1. Cmcm ZrSi2(010) on Pna21 MgGeN2(100): r2SCAN+rVV10 smallest cross-interface atomic separation 2.10 Å
2. Sr-Ca-Zn compound Sr3Ca3Zn2 in Pmmm, (1+1) SL: PBEsol electronic density of states near the Fermi level (within about 0.4 eV) 0.969 states/eV per atom
3. HfZrCN in R3m: r2SCAN C11 508 GPa, C12 124 GPa, C13 138 GPa, C33 482 GPa, C44 195 GPa, C14 12.6 GPa
4. C14H32MgN10O16 in P-1: r2SCAN+rVV10 ΔE_hull 167 meV/atom, cohesive energy (E_coh) 4.45 eV atom⁻¹, volumetric mass density 1.67 g/cc
5. Mn5B2As in I4/mcm: r2SCAN ωp 2.73 eV, root mean square (RMS) electron velocity on the Fermi surface 2.25 ×10⁵ m/s, bulk resistivity × electron mean free path 16.3 ×10⁻¹⁶ Ω m², minimum plasma frequency 2.58 eV, maximum Drude plasma frequency 3.01 eV, resistivity scaling figure of merit ρλ for the best axis 14.1 ×10⁻¹⁶ Ω m²
6. C9H9N3O5 in P-1: r2SCAN + SOC SOC-induced valence-band spin splitting 0.00 meV, α (VB spin splitting) 0.00 eV Å, spin splitting of the conduction band 0.00 meV, spin-splitting parameter α of the conduction band 0.00 eV Å
7. NbVO5 in P21/m: PBEsol hole effective mass (harmonic mean over directions) 2.115 m₀, G_Hill 47.28 GPa, E_Hill 126.3 GPa, νH 0.335, polycrystalline longitudinal elastic wave velocity vl 6.825 km/s
8. YGa2Ge in P4/mmm: r2SCAN dNN(Ga–Ga) 2.97 Å, dNN(Y–Ge) 2.97 Å